DFT results

Q: What does r²SCAN give for Na2GeIr2S6 (C2/m)?
A: The unit cell volume is 430.5 Å³ and the number of atoms in the cell is 22.

Q: What does r²SCAN give for PbSe$_3$ (P$\bar{4}$2$_1$m)?
A: The conventional cell volume is 208.8 Å³ and the number of atoms in the cell is 8.

Task: estimate the r²SCAN result for Sr$_2$ScO$_3$ (Immm).
Answer: cell volume V (Z = 2) 176.0 Å³

Q: What does HSE06+D3 give for SnBr2 (P-3m1)?
A: The volume of the unit cell (Z = 1) is 99.03 Å³.

Task: estimate the r²SCAN result for Y$_2$FeIr$_3$ (P6$_3$/mmc).
Answer: conventional cell volume 210.6 Å³, number of formula units Z 2 and volume per atom 17.55 Å³

Task: estimate the optB88-vdW result for Pd$_5$SnP (P4/mmm).
Answer: unit-cell volume (7 atoms) 112.2 Å³ and volume per atom 16.03 Å³

Task: estimate the r²SCAN result for Cu3Zn2Al (Cmmm).
Answer: cell volume V 150.8 Å³, number of atoms in the cell 12 and volume per atom 12.57 Å³

Task: estimate the r²SCAN result for Mg$_2$Zn$_3$Se$_4$Te (Imm2).
Answer: volume of the unit cell 505.7 Å³, number of formula units Z 2 and volume per atom 25.29 Å³

Task: estimate the r²SCAN result for W$_3$Mo$_4$Cr (P4/mmm).
Answer: conventional cell volume 122.2 Å³ and number of atoms in the cell 8

Task: estimate the r2SCAN+rVV10 result for Zn$_4$TeSeCl$_4$ (C2/m).
Answer: unit cell volume 441.9 Å³ and number of formula units Z 2

Q: What does r2SCAN+U give for Cs$_2$NaCrF$_6$ (R$\bar{3}$m)?
A: The volume of the unit cell (hexagonal axes, Z = 6) is 1018 Å³.

Task: estimate the r2SCAN+rVV10 result for CuS (R$\bar{3}$m).
Answer: volume of the conventional unit cell (hexagonal axes, 24 atoms) 397.9 Å³

Q: What does r2SCAN+rVV10 give for NaAlSnP$_2$ (P3m1)?
A: The unit-cell volume is 118.4 Å³, the number of formula units Z is 1 and the volume per atom is 23.68 Å³.

Task: estimate the r²SCAN result for MoS$_3$ (P6$_3$).
Answer: volume of the conventional unit cell (8 atoms) 170.0 Å³

Task: estimate the r2SCAN+rVV10 result for μ-Nb$_6$Fe$_7$ (R$\bar{3}$m).
Answer: unit cell volume (hexagonal axes) 559.2 Å³, number of atoms in the cell 39 and volume per atom 14.34 Å³

Task: estimate the PBE+D3(BJ) result for MoReSe$_4$ (P$\bar{3}$m1).
Answer: unit cell volume (Z = 2) 232.8 Å³